First-principles data

* Bi2TeO6 [P21/c], self-trapped electron: r2SCAN trapping energy 0.78 eV, level below conduction band 2.17 eV, distortion energy 1.39 eV, hopping barrier 0.49 eV
* S4Sc2Sr [Pnma], hole self-trapping: r2SCAN (remark: no self-trapped carrier was found) trapping energy 0.00 eV
* KNaS [Pnma], hole self-trapping: r2SCAN trapping energy 0.27 eV, level above valence band 0.77 eV, distortion energy 0.50 eV, hopping barrier 0.05 eV
* CdCN2 [R-3m], self-trapped electron: r2SCAN trapping energy 0.07 eV, level below conduction band 1.22 eV, distortion energy 1.15 eV
* ordered In0.75Ga0.25N [Cm], self-trapped electron polaron: r2SCAN (remark: no self-trapped carrier was found) trapping energy 0.00 eV
* ordered Mg0.75Zn0.25O [Cmmm], self-trapped electron polaron: r2SCAN (remark: no self-trapped carrier was found) trapping energy 0.00 eV
* barium molybdate (BaMoO4) [P2_1/m], hole self-trapping: r2SCAN trapping energy 0.77 eV, level above valence band 1.97 eV, distortion energy 1.20 eV, hopping barrier 0.07 eV
* As4BeMgSn2 [I-4], self-trapped electron polaron: r²SCAN+rVV10 (remark: no self-trapped carrier was found) trapping energy 0.00 eV